DFT results

crystal & space group & functional & result \\
\hline
BaLa2ZnO5 & I4/mcm & DFT (r2SCAN) & electric field gradient V$_{zz}$ at Ba -6.10 ×10²¹ V/m²; (V$_{xx}$ − V$_{yy}$)/V$_{zz}$ at the Ba site 0.00; Ba quadrupolar coupling magnitude 34.8 MHz; highest ν$_{NQR}$(Ba) 17.4 MHz; electric field gradient V$_{zz}$ at La 7.39 ×10²¹ V/m²; (V$_{xx}$ − V$_{yy}$)/V$_{zz}$ at the La site 0.26 \\
V6NS2 & C2/m & DFT (r2SCAN) & number of 3d electrons per vanadium atom in filled states 3.9; centre of gravity of the occupied V 3d states with respect to the Fermi energy -2.23 eV; number of 2p electrons per nitrogen atom in filled states 4.1; centre of gravity of the occupied N 2p states with respect to the Fermi energy -6.19 eV; number of 3p electrons per sulfur atom in filled states 4.5; centre of gravity of the occupied S 3p states with respect to the Fermi energy -6.89 eV \\
NiRuTi$_{2}$As$_{2}$ & I-42d & hybrid DFT (HSE06) & mean atomic volume 15.6 Å³/atom \\
AuTlI$_{2}$ & C2/m & DFT-PBEsol & lowest optical phonon frequency at Γ (imaginary shown as negative) 27.56 cm⁻¹; ⟨ε$_{∞}$⟩ 6.549; orientationally averaged refractive index in the long-wavelength limit 2.559 \\
Rb$_{3}$Nb$_{3}$O$_{12}$B$_{2}$ & P31m & DFT (r2SCAN) & number of 4p electrons per rubidium atom in filled states 6.0; centroid of the occupied Rb 4p PDOS (E$_{VBM}$ = 0) -8.42 eV; number of 4d electrons per niobium atom in filled states 2.6; centroid of the occupied Nb 4d PDOS (E$_{VBM}$ = 0) -3.48 eV; number of 2p electrons per boron atom in filled states 1.1; centroid of the occupied B 2p PDOS (E$_{VBM}$ = 0) -4.26 eV \\
Zn$_{2}$Ag$_{2}$Ca$_{3}$P$_{4}$ & P-3m1 & DFT (r2SCAN) & B$_{0}$ 70 GPa \\
Ce$_{2}$NaKS$_{4}$ & Imma & r2SCAN+rVV10 & energy above the convex hull 19 meV per atom; atomisation energy per atom 4.97 eV per atom; ρ 3.71 g cm⁻³ \\
Sn$_{2}$In$_{3}$Ag & Cmmm & DFT (r2SCAN) & mean atomic volume 25.3 Å³/atom \\
Sn$_{3}$Rh$_{4}$Te & Pm & DFT (r2SCAN) & stiffness coefficient c$_{44}$ 59.4 GPa; stiffness coefficient c$_{55}$ 87.3 GPa; stiffness coefficient c$_{66}$ 92.8 GPa; stiffness coefficient c$_{15}$ 2.8 GPa; stiffness coefficient c$_{25}$ -1.6 GPa; stiffness coefficient c$_{35}$ -1.9 GPa \\
NiGeF$_{4}$ & Pmn2$_{1}$ & r2SCAN+U & in-plane electron effective mass 3.8 m_0; electron density-of-states effective mass 7.4 m_0; effective DOS N$_{c}$ (T = 300 K) 5e+20 cm⁻³; CB1–CB2 separation within the CBM spin channel 0.00 eV; valence-band hole effective mass 6.0 m_0; in-plane hole effective mass 5.0 m_0 \\
Bi$_{5}$Se$_{8}$ & F-43m & r2SCAN+rVV10 & small-sphere absorption in water over the 400–700 nm range 4.1 μm²/μm³; small-sphere absorption in water over the 700–1350 nm range 2.3 μm²/μm³ \\
W$_{5}$V$_{5}$Si$_{6}$ & Cm & DFT (r2SCAN) & density of states at the Fermi energy including spin-orbit interaction 0.63 per eV per atom; cohesive energy with SOC 5.96 eV per atom \\